crystal & space group & functional & result \\
\hline
Au3Sn4 & R-3m, #166 & r2SCAN meta-GGA & cell volume (hexagonal axes) 504.0 Å³; number of formula units Z 3 \\
211 MAX phase Nb2AlC & - & GGA-PBE & unit cell volume (8 atoms) 117.1 Å³; volume per atom 14.64 Å³ \\
Tl3TcBr7 & Cm, #8 & r2SCAN+rVV10 & unit cell volume 718.5 Å³; number of formula units Z 2; volume per atom 32.66 Å³ \\
TaMoN2 & P-3m1, #164 & r2SCAN meta-GGA & volume of the conventional unit cell (Z = 3) 124.9 Å³ \\